r²SCAN+rVV10 gives triclinic SnRb₄GeSe₆ (space group P1, no. 1) a field gradient Vzz (Sn) of -12.1 ×10²¹ V/m², a field gradient's asymmetry (Sn) of 0.92, a field gradient Vzz (Ge) of -8.19 ×10²¹ V/m², a field gradient's asymmetry (Ge) of 0.82, a quadrupole coupling size (Ge) of 38.8 MHz and a highest NQR line (Ge) of 6.10 MHz.

r2SCAN gives orthorhombic MoZrP (space group Pnma, no. 62) a colour CIELAB (L*) of 76, a colour CIELAB (a*) of -3, a colour CIELAB (b*) of 0.00 and a colour CIELAB (C*) of 3.